Computed values

Q: What does r²SCAN give for ScGaAl2N4 in P2/m?
A: The theoretical bandgap is 2.19 eV.

Q: What does HSE06 give for LiNaAl2S4 in I-4?
A: The theoretical bandgap is 4.88 eV.

Task: estimate the r²SCAN result for AlIn2N2P in P3m1 (+3.38% shear strain between [11-20] and [1-100]).
Answer: theoretical bandgap 0.00 eV

Q: What does PBEsol+SOC give for TaCo2Pd in Pmmn?
A: The theoretical bandgap is 0.00 eV.

Q: What does HSE06 give for CaCdF4 in P4/mmm?
A: The theoretical bandgap is 6.26 eV.

Q: What does HSE06 give for Pt2Ge2TeS in P21?
A: The theoretical bandgap is 0.59 eV.

Task: estimate the HSE06 result for Gd2UO6 in Immm.
Answer: theoretical bandgap 3.04 eV

Task: estimate the mTASK result for BaSr3Te4 in Pm-3m.
Answer: theoretical bandgap 3.49 eV

Q: What does DD-RSH-CAM give for cadmoselite (cadmium(II) selenide) (at 2 GPa)?
A: The theoretical bandgap is 1.83 eV.
Experiment gives CdSe (α, P63mc) at ambient pressure a band gap of 1.74 eV (298 K).

Q: What does r²SCAN-L give for SbBSe in R-3m (+4.5% biaxial strain in the (0001) plane)?
A: The theoretical bandgap is 0.00 eV.

Task: estimate the r²SCAN result for Mo2Al in P-3m1.
Answer: theoretical bandgap 0.00 eV

Q: What does HSE06 give for Cd2Sn2SbAs3 in C2?
A: The theoretical bandgap is 0.18 eV.

Q: What does HSE06 give for Nb4B2SnSb in P-6m2 (on the lattice of Nb4B2SnAs)?
A: The theoretical bandgap is 0.00 eV.

Q: What does HSE06 give for LiCmO2 in P21/c?
A: The theoretical bandgap is 4.82 eV.

Q: What does HSE06 give for the (11-20) surface of K4MgCdSn2 in P-6m2 (5.2 Å film)?
A: The theoretical bandgap is 0.65 eV.

Q: What does r²SCAN give for Rb5Pu2O8(O2)2 in P-1?
A: The theoretical bandgap is 0.39 eV.

Task: estimate the r²SCAN result for AgZn2InTe4 in I-42m.
Answer: theoretical bandgap 1.05 eV

Task: estimate the HSE06+D3 result for LiCd3InS5 in Pm.
Answer: theoretical bandgap 2.11 eV

Q: What does HSE06 give for Pt2Ni3Pb4 in P3m1 (on the lattice of Pt2Ni3Sn4)?
A: The theoretical bandgap is 0.00 eV.

Q: What does HSE06 give for BiRuS in P21/c?
A: The theoretical bandgap is 1.02 eV.

Q: What does HSE06 give for CaV2O6 in C2/m?
A: The theoretical bandgap is 4.50 eV.

Task: estimate the r²SCAN result for Zr2Ti2In3 in Cmmm.
Answer: theoretical bandgap 0.00 eV

Task: estimate the HSE06 result for RbTl3Cr2Cl9 in P-3m1.
Answer: theoretical bandgap 0.50 eV

Task: estimate the HSE06 result for Na2CePrS4 in P2/m (remark: 4f levels left out).
Answer: theoretical bandgap 2.82 eV

Task: estimate the HSE06 result for Na3OsO5 in P3121.
Answer: theoretical bandgap 1.98 eV

Task: estimate the SCAN result for K3TaO8 in I-42m.
Answer: theoretical bandgap 3.85 eV

Task: estimate the HSE06 result for VPtGa in F-43m.
Answer: theoretical bandgap 1.16 eV

Q: What does MS0 give for Nb3MoRu2 in P4/mmm (+1.5% uniaxial strain along [001])?
A: The theoretical bandgap is 0.00 eV.

Task: estimate the rev-vdW-DF2 result for CsCuS6 in P-1.
Answer: theoretical bandgap 0.79 eV
Experiment gives it a band gap of 2.2 eV.

Q: What does HSE06 give for In2CrVO6 in R3?
A: The theoretical bandgap is 2.54 eV.

Task: estimate the optB88-vdW result for TiW2Co in Imm2.
Answer: theoretical bandgap 0.00 eV

Q: What does HSE03 give for Ni5GaP in P4/mmm (+2% biaxial strain in the (100) plane)?
A: The theoretical bandgap is 0.00 eV.